Simulation summary

## Am2AtCl8Cs5S4 in Immm
r2SCAN+rVV10 results
E_hull: 38 meV per atom
density: 4.34 g/cm^3
formation enthalpy with spin-orbit coupling: -1.916 eV atom⁻¹

## NpPu2As2N2 in C2/m
r²SCAN results
E_hull: 0.0 meV per atom
E_coh: 5.17 eV atom⁻¹
density: 10.88 g/cm^3
formation enthalpy with spin-orbit coupling: -1.457 eV atom⁻¹

## Cr2RuSe4 in P-1
r²SCAN results
E_hull: 106 meV per atom
E_coh: 3.94 eV atom⁻¹
density: 5.98 g/cm^3

## AsI3Zn3 in Pm
r2SCAN+rVV10 results
E_hull: 0.0 meV per atom
E_coh: 2.30 eV atom⁻¹
density: 5.09 g/cm^3
formation enthalpy with spin-orbit coupling: -0.505 eV atom⁻¹

## RbTl2ZnBr5 in I4/mcm
r2SCAN+rVV10 results
E_hull: 0.0 meV per atom
E_coh: 2.87 eV atom⁻¹
density: 5.61 g/cm^3
formation enthalpy with spin-orbit coupling: -1.204 eV atom⁻¹

## MnO8PaPu2 in Cmm2
r2SCAN+U results
E_hull: 184 meV per atom
density: 8.57 g/cm^3

## K10Si12Sr in I-43m
r²SCAN results
E_hull: 104 meV per atom
E_coh: 2.96 eV atom⁻¹
density: 1.99 g/cm^3

## KMnGa2(PO4)3·2H2O in C2/c
r2SCAN+U results
E_hull: 0.0 meV per atom
density: 3.17 g/cm^3

## Dy2GeI2 in P-3m1
r2SCAN+rVV10 results
remark: 4f levels left out
E_hull: 0.0 meV per atom
density: 6.71 g/cm^3
formation enthalpy with spin-orbit coupling: -1.423 eV atom⁻¹

## SrFe2OSe2 in Pmmn
r²SCAN results
E_hull: 29 meV per atom
E_coh: 4.55 eV atom⁻¹
density: 4.98 g/cm^3

## CsSe3Ta in P63mc
r2SCAN+rVV10 results
E_hull: 5 meV per atom
E_coh: 4.62 eV atom⁻¹
density: 6.07 g/cm^3
formation enthalpy with spin-orbit coupling: -1.175 eV atom⁻¹

## TlYP2Se6 in P21
r2SCAN+rVV10 results
E_hull: 0.0 meV per atom
E_coh: 3.76 eV atom⁻¹
density: 5.31 g/cm^3
formation enthalpy with spin-orbit coupling: -0.746 eV atom⁻¹

## FrLuPo2 in R-3m
r2SCAN+rVV10 results
E_hull: 0.0 meV per atom
density: 8.27 g/cm^3
formation enthalpy with spin-orbit coupling: -1.160 eV atom⁻¹

## BaAlSi5O2N7 in P1
r²SCAN results
E_hull: 0.0 meV per atom
E_coh: 6.04 eV atom⁻¹
density: 3.69 g/cm^3

## Cl6CuFr2Mo in Fm-3m
r2SCAN+U+rVV10 results
E_hull: 31 meV per atom
density: 5.23 g/cm^3
formation enthalpy with spin-orbit coupling: -1.570 eV atom⁻¹

## C25H30Ag2B2F8N10O2 in P1
r2SCAN+rVV10 results
E_hull: 248 meV per atom
E_coh: 4.79 eV atom⁻¹
density: 2.01 g/cm^3